{"formula": "B₂C₃Sc₈", "sg": "R-3m, no. 166", "xc": "r²SCAN", "net magnetic moment [μB/formula unit]": 0.1}
{"formula": "H₅MnRb₂", "sg": "P4/mmm, no. 123", "xc": "r²SCAN", "magnetic moment [μB per formula unit]": 0.00}
{"formula": "CaLaFeO4", "sg": "I4mm", "xc": "r²SCAN", "magnetic moment [μB per formula unit]": 0.00}
{"formula": "MgMnTc2O6", "sg": "R3", "xc": "r2SCAN+U", "magnetic moment per formula unit [μB]": 5.0}
{"formula": "Sb₃ZnZr₅", "sg": "P6₃/mcm, no. 193", "xc": "r²SCAN", "magnetic moment [μB per formula unit]": 0.00}
{"formula": "AlZn₃Zr₂", "sg": "R-3m, no. 166", "xc": "r²SCAN", "total spin moment per formula unit [μB]": 0.00}
{"formula": "Ba₄PdPt₃Si₄", "sg": "P-6m2, no. 187", "xc": "r²SCAN", "magnetic moment [μB per formula unit]": 0.00}
{"formula": "NiP₃V₂", "sg": "C2/m, no. 12", "xc": "GGA-PBE", "magnetic moment per formula unit [μB]": 0.00}
{"formula": "alpha-titanium silicocarbide", "xc": "rev-vdW-DF2", "magnetic moment [μB/formula unit]": 0.00}
{"formula": "Cu₄MnS₇Si₂", "sg": "C2, no. 5", "xc": "r²SCAN", "total spin moment [μB per formula unit]": 0.00}
{"formula": "C₁₆Ta₈TiTm₇", "sg": "P-1, no. 2", "xc": "GGA-PBEsol", "remark": "4f moments left out", "magnetic moment [μB per formula unit]": 0.00}
{"formula": "Er₂Mo₃Si₄", "sg": "P2₁/c, no. 14", "xc": "r²SCAN", "remark": "4f moments left out", "total magnetic moment [μB per formula unit]": 0.00}